Computed values

When GaRhF$_{6}$ in R$\bar{3}$ is calculated with r²SCAN shifted to the HSE06 gap, the n(0) is 1.66, the ion-clamped dielectric constant is 2.75, the n(589 nm) is 1.68, the birefringence Δn at long wavelengths is 0.014, the optical birefringence at 589 nm is 0.018 and the Abbe no. is 38. We ran r²SCAN+rVV10 on PbVO$_{3}$Cl in Pnma (300 K) and found that its lattice thermal conductivity κ$_{L}$ is 2.0 W/m-K, its k$_{L}$ (no isotope scattering) is 2.0 W/m-K, its polycrystalline lattice thermal conductivity (100 nm grain size) is 1.8 W/m-K, its lattice component of thermal diffusivity is 0.92 mm²/s, its heat capacity at constant volume (C$_{v}$) is 2.13 MJ/(m³ K) and its C$_{v}$-weighted anharmonic phonon linewidth as % of frequency is 4.4. When SrCdB$_{2}$O$_{5}$ in C2/c is calculated with DFT (r2SCAN), the b-axis hole effective mass is 3.1 mₑ, the effective mass of holes at 3° to the c-axis is 5.8 mₑ and the hole effective mass m$_{h}$* at 3° from the (100) normal is 32 mₑ. When TiWFe4 in F-43m is calculated with r²SCAN with spin–orbit coupling, the Ti orbital magnetic moment (spin quantization axis along a) is -0.027 μB, the W orbital magnetic moment (spin quantization axis along a) is 0.095 μB and the Fe orbital magnetic moment (spin quantization axis along a) is 0.053 μB. We ran r²SCAN+rVV10 on CsCoTiSe$_{3}$ in P2$_{1}$/m and found that its electron effective mass is 1.20 mₑ. We ran DFT (r2SCAN) on FeAl$_{5}$ in I4/mcm and found that its total magnetic moment per atom is 0.00 μB/atom. When CsKCl2 in R-3m is calculated with r²SCAN+rVV10, the theoretical smallest direct gap is 5.52 eV. When VFePt$_{3}$ in C2/c is calculated with r²SCAN with spin–orbit coupling, the V orbital moment for magnetization along the b axis is 0.043 μB. When Mn3Pd5Sn2 in R-3m is calculated with DFT (r2SCAN), the B$_{0}$ is 139 GPa. When MgHf$_{3}$Ru$_{2}$ in P4/mmm is calculated with DFT (r2SCAN), the electric field gradient V$_{zz}$ at Mg is 1.72 ×10²¹ V/m², the magnesium electric field gradient (EFG) asymmetry parameter is 0.00, the magnitude of C$_{Q}$(Mg) is 8.26 MHz, the max. NQR freq. (Mg) is 2.48 MHz, the electric field gradient V$_{zz}$ at Ru is -2.78 ×10²¹ V/m² and the ruthenium electric field gradient (EFG) asymmetry parameter is 0.00. When Ag2ZnAlSe4 in I-4 is calculated with r²SCAN+rVV10, the magnitude of C$_{Q}$(Al) is 0.422 MHz, the max. NQR freq. (Al) is 0.127 MHz, the electric field gradient V$_{zz}$ at Se is 4.92 ×10²¹ V/m² and the selenium electric field gradient (EFG) asymmetry parameter is 0.64. When SbP2O6F in C2/c is calculated with hybrid DFT (HSE06), the ion-clamped dielectric constant is 2.67, the refractive index is 1.63, the birefringence Δn is 0.091, the reflectance in the transparent region below the gap is 0.058 and the electronic polarizability is 13.1 Å³ per formula unit.